First-principles data

formula	space group	functional	magnetic moment [μB per atom]
ZrGe2N4	P-3m1	r2SCAN	0.00